DFT results

formula; symmetry; system; functional; mean distance to the nearest neighbour [Å]; mean distance from the Mo site to its 12 nearest neighbours [Å]
Mo3Al5; Cmmm; on the lattice of Ta3Al5; r2SCAN meta-GGA; 2.721; 2.854